At the PBE+U level, Ni6 O8 Zn1 in P-1 shows a cell volume V (15 atoms) of 196.6 Å³.
At the PBEsol level, Mg2 O6 Sr1 Te1 in R-3 shows a unit-cell volume (hexagonal axes, 30 atoms) of 381.4 Å³ and a volume per atom of 12.71 Å³.
According to r2SCAN, sainfeldite (Ca5(HAsO4)2(AsO4)2·4H2O) has a unit cell volume (156 atoms) of 1844 Å³ and a volume per atom of 11.82 Å³.
According to r2SCAN+U, TiTaO4 in I41/a has a unit cell volume (48 atoms) of 549.1 Å³.